Calculated properties

r2SCAN gives orthorhombic Na₂PbNpF₈ (Pmmm) an E_f of -3.32 eV atom⁻¹.
r2SCAN gives orthorhombic CrPd₁₄As (Amm2) an E_f of -0.08 eV atom⁻¹.